Simulation summary

* Ni4Co4RhS8 [F-43m, no. 216]: DFT (r2SCAN) net moment 0.0 μB per atom
* Pt3Cu2Ga [Cmmm, no. 65]: DFT (r2SCAN) states at Fermi level with spin-orbit coupling 0.32 per eV per atom
* chalcopyrite LiInTe2: rSCAN volume 33 Å³ per atom
* lorándite TlAsS2: r²SCAN+rVV10 shifted to the HSE06 gap calculated onset above band gap 0.21 eV, onset of direct absorption at 10 per μm 2.61 eV, direct absorption at 589 nm 0.00 per μm, efficiency of an ideal solar cell 0.5 μm thick by direct absorption 13.0 %
* K5GaI6 [C2/m]: r²SCAN+rVV10 volume 42 Å³ per atom
* TaRh2Pt [P4/mmm, no. 123]: DFT (r2SCAN) states at the Fermi level per eV per atom of its element (Ta 5d) 0.16, states at the Fermi level per eV per atom of its element (Rh 4d) 0.93, states at the Fermi level per eV per atom of its element (Pt 5d) 0.60
* Ti2Ni2InSb [I-42d, no. 122]: DFT (r2SCAN) rms displacement along one axis at 298 K (Ti) 0.069 Å, rms displacement along one axis at 298 K (Ni) 0.068 Å, rms displacement along one axis at 298 K (In) 0.069 Å, rms displacement along one axis at 298 K (Sb) 0.065 Å
* S33Se31Ge19As17 glass: r²SCAN+rVV10 (remark: a learned potential made the glass; this method failed its lab check; its conductivities tend to be low) Allen-Feldman thermal conductivity at 300 K 0.152 W/(m K), thermal diffusivity at 300 K 0.115 mm²/s
* C5H7N9 [Pc, no. 7]: r²SCAN+rVV10 shear modulus 6.4 GPa, Young's modulus 17.2 GPa, Poisson ratio 0.34, density 1.54 g/cm³, hydrostatic bulk modulus 14.7 GPa, universal anisotropy index 4.2
* Sr2HfTiO6 [I4/m, no. 87]: DFT (r2SCAN) volume 13 Å³ per atom
* CaH2P2O7 [C2/c, no. 15], substitutional carbon on the oxygen site, Wyckoff 4e, x = 0, y = 0.53, z = 0.25: r²SCAN with HSE06 band edges (remark: further charges may be stable) transition level above valence band (-1/-2) 5.05 eV, transition level below conduction band (-1/-2) 2.65 eV
* YRh7 [Fm-3m, no. 225]: DFT (r2SCAN) interband ε2 (0.5 eV) 225, interband ε2 (0.75 eV) 104, interband ε2 (1 eV) 72, interband ε2 (1.25 eV) 47, interband ε2 (1.5 eV) 35, interband ε2 (2 eV) 22
* MgPtIn [P-62m, no. 189]: DFT (r2SCAN) states at the Fermi level per eV per atom of its element (Pt 5d) 0.16, states at the Fermi level per eV per atom of its element (In 5s) 0.095, states at the Fermi level per eV per atom of its element (In 5p) 0.44
* C16H12CoN2O6 [P21/c, no. 14]: r²SCAN+rVV10 gap slope with pressure -59.0 meV/GPa, calculated gap slope with log volume 1.14 eV, calculated least direct gap slope with log volume 1.14 eV, log moment slope with log volume 0.00, hydrostatic bulk modulus 19.3 GPa
* cubic ScAuSn(100)/orthorhombic OsAs2(101): r²SCAN+rVV10 work of separation 2.15 J/m², shortest distance across 2.57 Å, interface dipole -1.02 eV
* cuprite Cu2O, n-type carriers: r²SCAN+SOC (remark: The undoped crystal's own electrons and holes change the coefficient by 10 μV/K or more up to 10¹⁹ per cm³ at 900 K, and the second set's often at heavier doping and lower temperature too. Those values hang on the gap, and on giving electrons and holes the same relaxation time. r2SCAN usually makes a gap too narrow. HSE06 gives these bands a gap of 1.92 eV) Seebeck coefficient at 600 K (doping 1e+18 per cm³) -566 μV/K, Seebeck coefficient at 600 K (doping 1e+19 per cm³) -378 μV/K, Seebeck coefficient at 600 K (doping 1e+20 per cm³) -190 μV/K, Seebeck coefficient at 600 K (doping 1e+21 per cm³) -56 μV/K
* tetragonal ADA (H6AsNO4), substitutional carbon on the nitrogen site, 1 in every 4 substituted: hybrid DFT (HSE06) (remark: doubtful: the cell's symmetry or starting geometry may have kept it from a lower structure) calculated widest gap near the Fermi level 5.129 eV, calculated gap between filled and empty levels 0.000 eV, largest spin moment on one atom 0.221 μB
* NiOF3 [P-1, no. 2]: hybrid DFT (HSE06) calculated band gap 2.3 eV
* ZrO2-La2O3-Al2O3-Nb2O5 glass (22.6 mol% La2O3, 18.2 mol% Al2O3 and 5.1 mol% Nb2O5, balance ZrO2): r²SCAN+rVV10 (remark: a learned potential made the glass) harmonic heat capacity (500 K) 0.519 J/(g K), harmonic heat capacity (600 K) 0.536 J/(g K)
* C13H11F6N4P [P21/m]: r²SCAN+rVV10 energy above hull 213 meV/atom, cohesive energy 4.99 eV/atom, density 1.83 g/cm³
* Hf2Ru3Sb2 [R3m, no. 160]: r²SCAN+SOC (remark: The undoped crystal's own electrons and holes change the coefficient by 10 μV/K or more up to 10¹⁸ per cm³ at 600 K and up to 10¹⁹ at 900 K, and the second set's often at heavier doping and lower temperature too. Those values hang on the gap, and on giving electrons and holes the same relaxation time. HSE06 gives these bands a gap of 1.05 eV) undoped conductivity over relaxation time (a, 600 K) 0.035 ×10¹⁸ per Ω m s, undoped conductivity over relaxation time (a, 900 K) 0.57 ×10¹⁸ per Ω m s, undoped conductivity over relaxation time (c, 600 K) 0.032 ×10¹⁸ per Ω m s, undoped conductivity over relaxation time (c, 900 K) 0.49 ×10¹⁸ per Ω m s
* MnIn [P6/mmm, no. 191], uniaxial strain ε = -2% along [11-20]: DFT (PBEsol) density of states within about 0.2 eV of the Fermi level 1.009 states/eV per atom, spin polarisation near the Fermi level -46.40 %, largest spin moment on one atom 2.859 μB, energy relative to the unstrained cell 1.569 meV/atom, uniaxial stress, positive in tension -1.655 GPa
* CaHfTi2O7 [P-1, no. 2], substitutional niobium on the titanium site, crystallographic site 2i, (x, y, z) = (0.13, 0.88, 0.25): r²SCAN with HSE06 band edges emission width at 300 K (hole capture at charge 0) 0.60 eV
* RuN2 [Pnnm, no. 58], at p = 6 GPa: r²SCAN-L density of states within about 0.2 eV of the Fermi level 0.375 states/eV per atom
* TiV3S8 [P63mc, no. 186]: DFT (r2SCAN) energy of formation -1.1 eV per atom
* Mg4AuIn2 [I4/mmm]: DFT (r2SCAN) states at Fermi level with spin-orbit coupling 0.32 per eV per atom
* RbScTi2O6 [C2/c]: DFT (r2SCAN) volume 17 Å³ per atom
* B3N2P [Fmm2, no. 42]: BEEF-vdW calculated smallest direct gap 0.715 eV
* FeGaAl [I4mm, no. 107], double counting: fixed, bands: r2scan, kelvin: 600: r²SCAN+DMFT at 600 K with a fixed double counting magnetic ions' share of the states at the poorer edge of the gap by DMFT, taken as 0 if there is no gap or a wide band sets it 0.00 %, mean lasting moment of the Fe atoms by DMFT 0.13 μB
* I4/mcm W5Si3(100) on Fm-3m PbS(100): r²SCAN+rVV10 (remark: this method failed a lab check: work of separation) work of separation 1.68 J/m²
* YbTiSbO6 [P312, no. 149]: DFT (r2SCAN) mean Bader charge (Yb) 2.28 e, mean Bader charge (Ti) 2.36 e, mean Bader charge (Sb) 3.08 e, mean Bader charge (O) -1.29 e
* hexagonal Li3P(0001)/hexagonal MoTe2(0001): r²SCAN+rVV10 work of separation 0.375 J/m², shortest distance across 2.94 Å, interface dipole -1.21 eV